{"formula": "La₄Ir₂Au₅", "sg": "P2/m", "xc": "DFT (r2SCAN)", "average net Bader charge per La atom [e]": 1.60, "average net Bader charge per Ir atom [e]": -1.15, "average net Bader charge per Au atom [e]": -0.82}
{"formula": "In(NO₃)₃", "sg": "Cc", "case": "O-site vacancy, 4a site (0.52, 0.47, 0.71), in equilibrium with the host's decomposition products", "xc": "r²SCAN with HSE06 band edges", "remark": "further charges may be stable", "midgap formation energy [eV]": 0.92}
{"formula": "HfTi₂NbC₄", "sg": "P2/m", "xc": "DFT (r2SCAN)", "volume [Å³ per atom]": 11}
{"formula": "CsHgAlF₆", "sg": "Imma", "xc": "DFT (r2SCAN)", "per-atom electron population of the occupied F(2p) states": 5.7, "occupied F 2p band center relative to the valence band maximum [eV]": -2.62}
{"formula": "BaSrYWO₆", "sg": "P1̄", "xc": "r²SCAN+U", "elastic constant C45 [GPa]": -0.2, "elastic constant C46 [GPa]": 2.8, "elastic constant C56 [GPa]": 7.2}
{"formula": "Sr₂RuZnO₆", "sg": "I4/m", "case": "neutral Zn-site vacancy, supercell size: 40 atoms", "xc": "GAM", "density of states within about 0.4 eV of the Fermi energy [states/eV per atom]": 0.379, "near-EF spin polarization [%]": 74.72, "M_tot per cell [μB]": 6.001, "maximum site-projected spin moment [μB]": 1.151}
{"formula": "FePt₃Al", "sg": "C2/c", "xc": "DFT (r2SCAN)", "G [GPa]": 71.4, "Young's modulus [GPa]": 193, "Poisson's ratio (μ)": 0.35, "density ρ [g/cc]": 15.3, "hydrostatic bulk modulus [GPa]": 215, "universal anisotropy": 1.1}
{"formula": "Th(NO₃)₂(OH)₂·2H₂O", "sg": "C2/c", "xc": "r²SCAN+rVV10", "heat of formation [eV/atom]": -1.3}
{"formula": "Mn₇FeAl₈", "sg": "Fd3̄m", "case": "two solute atoms far from each other", "xc": "DFT (PBEsol)", "density of states within about 0.4 eV of the Fermi energy [states/eV per atom]": 0.903, "near-EF spin polarization [%]": -67.14, "M_tot per cell [μB]": 26.81, "maximum site-projected spin moment [μB]": 2.246, "pair binding energy (negative = bound) [eV]": 0.139}
{"formula": "I4/mmm ZrH2(101) on Fm-3m LiF(100)", "xc": "r²SCAN+rVV10", "minimum interfacial distance [Å]": 2.15, "interfacial dipole energy [eV]": 1.32}
{"formula": "Ge(SO4)2", "sg": "C2/c", "xc": "r²SCAN+rVV10 and r²SCAN", "electron Fröhlich parameter αe": 2.21, "polaron binding energy for electrons [meV]": 173, "polaronic electron mass [m0]": 1.6, "mean LO phonon frequency ωLO [meV]": 76}
{"formula": "Ca₄H₆BrCl", "sg": "C2/m", "xc": "r²SCAN+D3(BJ)", "low-frequency dielectric constant": 13}
{"formula": "KCdAcCl6", "sg": "P-31c", "xc": "r²SCAN+rVV10", "average QTAIM atomic volume of K [Å^3]": 21.6, "average QTAIM atomic volume of Cd [Å^3]": 15.8, "average QTAIM atomic volume of Ac [Å^3]": 24.9, "average QTAIM atomic volume of Cl [Å^3]": 36.1}
{"formula": "Ra₂MnCl₆", "sg": "P2₁/c", "xc": "r²SCAN+U+rVV10", "electron effective mass [m0]": 3.50}
{"formula": "cadmium fluoride (111) (Fm3̄m) on top of calcium orthostannate (010) (Pbam)", "xc": "r²SCAN+rVV10", "work per unit area to separate the interface into two free surfaces [J/m2]": 1.40, "minimum interfacial distance [Å]": 2.20, "interfacial dipole energy [eV]": 1.59}
{"formula": "Sc₃MgAl", "sg": "Cmcm", "xc": "DFT (r2SCAN)", "number of interstitial electrons per formula unit": 0.36}